DFT results

crystal  symmetry  system  theory  cell volume per atom [A^3/atom]
Zr2LaNaO6  P4/mmm, no. 123  -  PBEsol  13.8
InGa2B2As5  R3m  at 6 GPa  r2SCAN  18.9
Au9MnTa2  P4/mmm, no. 123  -  PBEsol  17.1
MgCd2HgSe4  Amm2  -  PET-OMat-S+D3(BJ) (machine-learned potential)  28.2